Simulation summary

* kyanite-type Al2GeO5 (P-1), Co on Al's site, site 2i at 0.04 0.32 0.3, in the growth that favours it most: r²SCAN with HSE06 band edges E_form at the VBM (q = -1) 4.16 eV, E_form at the VBM (q = -2) 10.56 eV
* As2AuCs4Cu (C2/m, no. 12), +0.75% [100] uniaxial strain: r²SCAN+rVV10 cell volume per atom 34.4 Å3/atom
* AlGa4Zn2 (R-3m, no. 166): r²SCAN Zn 3d partial density of states at the Fermi level per eV per Zn atom 0.008, Ga 4s partial density of states at the Fermi level per eV per Ga atom 0.11, Ga 4p partial density of states at the Fermi level per eV per Ga atom 0.31, Al 3p partial density of states at the Fermi level per eV per Al atom 0.22
* La2Si2O7(011) with a BaO(100) overlayer: r²SCAN+rVV10 work of separation (WoS) 1.05 J/m², minimum atom–atom distance between film and substrate 2.28 Å, interface dipole potential 0.0835 eV
* Li2MnO8Sn3 (R-3m, no. 166): r²SCAN+U shifted to the HSE06 gap calculated absorption onset energy minus bandgap 2.43 eV, lowest photon energy with direct absorption coefficient α_dir ≥ 10 μm⁻¹ 5.17 eV, α_direct at λ = 589 nm 0.00 per μm, photovoltaic efficiency limit of a 0.5 μm film from direct optical transitions 2.1 %
* SbSc2 (I4/mmm, no. 139): r²SCAN reflectance at 450 nm 41 %, reflectance at 550 nm 34 %, reflectance at 633 nm 33 %, reflectance at 650 nm 33 %
* rock-salt BaTe (Fm-3m): strained cells' stresses (r²SCAN) input longitudinal modulus for the AMSET calculation 55 GPa
* NaBaScF6 (P-31c): r²SCAN cell volume per atom 17.0 Å3/atom